{"compound": "Ca2HfO4", "space_group": "Pbam", "method": "DFT-r2SCAN", "highest phonon frequency [cm-1]": 665, "mean phonon frequency [cm-1]": 327, "Debye temperature of the mean phonon frequency [K]": 628, "widest phonon gap [cm-1]": 0, "zero point energy [meV/atom]": 60.9, "isochoric specific heat at 298 K [J/(g K)]": 0.432}
{"compound": "tetragonal HgAu2F8", "space_group": "P4/mcc, #124", "method": "DFT-r2SCAN", "highest phonon frequency [cm-1]": 632, "mean phonon frequency [cm-1]": 258, "Debye temperature of the mean phonon frequency [K]": 494, "widest phonon gap [cm-1]": 229, "zero point energy [meV/atom]": 47.9, "isochoric specific heat at 298 K [J/(g K)]": 0.311}
{"compound": "rhombohedral MgCr4O8", "space_group": "R-3m, #166", "method": "r2SCAN+U", "remark": "has imaginary modes; may be too low, without LO-TO splitting", "highest phonon frequency [cm-1]": 691}
{"compound": "cubic Na4Ga3Ge3O12I", "space_group": "P-43n, #218", "method": "DFT-r2SCAN", "highest phonon frequency [cm-1]": 891, "mean phonon frequency [cm-1]": 353, "Debye temperature of the mean phonon frequency [K]": 677, "widest phonon gap [cm-1]": 192, "zero point energy [meV/atom]": 65.7, "isochoric specific heat at 298 K [J/(g K)]": 0.523}
{"compound": "monoclinic Ba2CaP2", "space_group": "P2_1/c, #14", "method": "r2SCAN+rVV10", "highest phonon frequency [cm-1]": 326, "highest longitudinal phonon frequency at gamma [cm-1]": 326, "mean phonon frequency [cm-1]": 147, "Debye temperature of the mean phonon frequency [K]": 281, "widest phonon gap [cm-1]": 0, "zero point energy [meV/atom]": 27.3}
{"compound": "tetragonal Cs2RbF3", "space_group": "I4/mmm, #139", "method": "DFT-r2SCAN", "highest phonon frequency [cm-1]": 261, "highest longitudinal phonon frequency at gamma [cm-1]": 261, "mean phonon frequency [cm-1]": 111, "Debye temperature of the mean phonon frequency [K]": 214, "widest phonon gap [cm-1]": 0, "zero point energy [meV/atom]": 20.7}
{"compound": "cubic Ca2OsH6", "space_group": "Fm-3m, #225", "method": "DFT-r2SCAN", "highest phonon frequency [cm-1]": 1972, "mean phonon frequency [cm-1]": 793, "Debye temperature of the mean phonon frequency [K]": 1521, "widest phonon gap [cm-1]": 781, "zero point energy [meV/atom]": 147.5, "isochoric specific heat at 298 K [J/(g K)]": 0.397}
{"compound": "sillenite Bi12SiO20", "method": "DFT-r2SCAN", "highest phonon frequency [cm-1]": 849, "highest longitudinal phonon frequency at gamma [cm-1]": 849, "mean phonon frequency [cm-1]": 284, "Debye temperature of the mean phonon frequency [K]": 544, "widest phonon gap [cm-1]": 130, "zero point energy [meV/atom]": 52.7}
{"compound": "Zr2CS MAX phase", "method": "DFT-r2SCAN", "highest phonon frequency [cm-1]": 571, "mean phonon frequency [cm-1]": 303, "Debye temperature of the mean phonon frequency [K]": 580, "widest phonon gap [cm-1]": 161, "zero point energy [meV/atom]": 56.3, "isochoric specific heat at 298 K [J/(g K)]": 0.363}
{"compound": "Hf2SnC MAX phase", "method": "DFT-r2SCAN", "highest phonon frequency [cm-1]": 606, "mean phonon frequency [cm-1]": 241, "Debye temperature of the mean phonon frequency [K]": 462, "widest phonon gap [cm-1]": 305, "zero point energy [meV/atom]": 44.8, "isochoric specific heat at 298 K [J/(g K)]": 0.176}
{"compound": "tetragonal AgGaAl4S8", "space_group": "P-42m, #111", "method": "DFT-r2SCAN", "highest phonon frequency [cm-1]": 517, "mean phonon frequency [cm-1]": 261, "Debye temperature of the mean phonon frequency [K]": 500, "widest phonon gap [cm-1]": 10, "zero point energy [meV/atom]": 48.5, "isochoric specific heat at 298 K [J/(g K)]": 0.552}
{"compound": "orthorhombic BeBr2", "space_group": "Ibam, #72", "method": "r2SCAN+rVV10", "highest phonon frequency [cm-1]": 611, "mean phonon frequency [cm-1]": 229, "Debye temperature of the mean phonon frequency [K]": 439, "widest phonon gap [cm-1]": 174, "zero point energy [meV/atom]": 42.6, "isochoric specific heat at 298 K [J/(g K)]": 0.384}
{"compound": "BiSnO2F", "space_group": "P21/m", "method": "DFT-r2SCAN", "highest phonon frequency [cm-1]": 553, "highest longitudinal phonon frequency at gamma [cm-1]": 553, "mean phonon frequency [cm-1]": 248, "Debye temperature of the mean phonon frequency [K]": 475, "widest phonon gap [cm-1]": 0, "zero point energy [meV/atom]": 46.1}
{"compound": "monoclinic Au3O2(CO3)2", "space_group": "P2_1/c, #14", "method": "DFT-r2SCAN", "remark": "may be too low, without LO-TO splitting", "highest phonon frequency [cm-1]": 1487}
{"compound": "trigonal ZnGaAlF6", "space_group": "P312, #149", "method": "DFT-r2SCAN", "highest phonon frequency [cm-1]": 645, "highest longitudinal phonon frequency at gamma [cm-1]": 645, "mean phonon frequency [cm-1]": 281, "Debye temperature of the mean phonon frequency [K]": 538, "widest phonon gap [cm-1]": 54, "zero point energy [meV/atom]": 52.2}
{"compound": "half-Heusler ScPdSb", "method": "DFT-r2SCAN", "highest phonon frequency [cm-1]": 250, "highest longitudinal phonon frequency at gamma [cm-1]": 230, "mean phonon frequency [cm-1]": 158, "Debye temperature of the mean phonon frequency [K]": 304, "widest phonon gap [cm-1]": 28, "zero point energy [meV/atom]": 29.4}
{"compound": "orthorhombic Bi(SeO3)Cl", "space_group": "Pnma, #62", "method": "DFT-r2SCAN", "highest phonon frequency [cm-1]": 833, "mean phonon frequency [cm-1]": 285, "Debye temperature of the mean phonon frequency [K]": 547, "widest phonon gap [cm-1]": 88, "zero point energy [meV/atom]": 53.0, "isochoric specific heat at 298 K [J/(g K)]": 0.331}
{"compound": "cubic NiCo4S8", "space_group": "F-43m, #216", "method": "DFT-r2SCAN", "highest phonon frequency [cm-1]": 388, "mean phonon frequency [cm-1]": 249, "Debye temperature of the mean phonon frequency [K]": 478, "widest phonon gap [cm-1]": 20, "zero point energy [meV/atom]": 46.4, "isochoric specific heat at 298 K [J/(g K)]": 0.517}
{"compound": "triclinic BaGa2GeSe6", "space_group": "P1, #1", "method": "r2SCAN+rVV10", "highest phonon frequency [cm-1]": 302, "highest longitudinal phonon frequency at gamma [cm-1]": 302, "mean phonon frequency [cm-1]": 148, "Debye temperature of the mean phonon frequency [K]": 284, "widest phonon gap [cm-1]": 46, "zero point energy [meV/atom]": 27.5}
{"compound": "Ba3CoSb2O9", "space_group": "P-3m1", "method": "r2SCAN+U", "remark": "may be too low, without LO-TO splitting", "highest phonon frequency [cm-1]": 734}
{"compound": "chalcopyrite Ga0.5Al0.5N", "method": "DFT-r2SCAN", "highest phonon frequency [cm-1]": 844, "highest longitudinal phonon frequency at gamma [cm-1]": 844, "mean phonon frequency [cm-1]": 477, "Debye temperature of the mean phonon frequency [K]": 915, "widest phonon gap [cm-1]": 65, "zero point energy [meV/atom]": 88.7}
{"compound": "corundum-type Co4Nb2O9", "method": "r2SCAN+U", "highest phonon frequency [cm-1]": 780, "mean phonon frequency [cm-1]": 339, "Debye temperature of the mean phonon frequency [K]": 649, "widest phonon gap [cm-1]": 0, "zero point energy [meV/atom]": 63.0, "isochoric specific heat at 298 K [J/(g K)]": 0.519}
{"compound": "Sr3N2", "space_group": "R-3", "method": "DFT-r2SCAN", "remark": "may be too low, without LO-TO splitting", "highest phonon frequency [cm-1]": 431}
{"compound": "trigonal Te", "space_group": "P3121", "observed": "Debye temperature = 153.15 K", "method": "r2SCAN+rVV10", "highest phonon frequency [cm-1]": 149, "mean phonon frequency [cm-1]": 88, "Debye temperature of the mean phonon frequency [K]": 169, "widest phonon gap [cm-1]": 21, "zero point energy [meV/atom]": 16.4, "isochoric specific heat at 298 K [J/(g K)]": 0.192}